Computed values

r2SCAN+rVV10 predicts that the Mössbauer signal from 121Sb nuclei in CsK3Na2Sb2 in P3m1 has a site-averaged isomer shift δIS (rel. to InSb) of 1.05 mm/s.
r2SCAN+rVV10 predicts that the Mössbauer signal from 121Sb nuclei in PSb2TeY4 in P2/m has a site-averaged isomer shift δIS (rel. to InSb) of 1.56 mm/s.
r2SCAN gives the Mössbauer signal from 121Sb nuclei in GaPt4Sb3Sr2 in P-4m2 a site-averaged isomer shift δIS (rel. to InSb) of 1.60 mm/s.
r2SCAN+rVV10 gives the 121Sb Mössbauer spectrum of Na2YbCdSb2 in Pmc21 a site-averaged isomer shift δIS (rel. to InSb) of 1.06 mm/s.
r2SCAN predicts that the Mössbauer signal from 121Sb nuclei in Pt12Sb3Zn in P4/mmm has a site-averaged isomer shift δIS (rel. to InSb) of 0.69 mm/s.
r2SCAN+rVV10 predicts that the Mössbauer signal from 121Sb nuclei in AuNp2Sb4 in P-4m2 has a site-averaged isomer shift δIS (rel. to InSb) of -0.25 mm/s.
r2SCAN+rVV10 gives the Mössbauer signal from 121Sb nuclei in Ba2CaSb2 in P21/c a site-averaged isomer shift δIS (rel. to InSb) of 1.25 mm/s.
r2SCAN predicts that the Mössbauer signal from 121Sb nuclei in AsRu2SbV2 in Pm has a site-averaged isomer shift δIS (rel. to InSb) of 2.81 mm/s.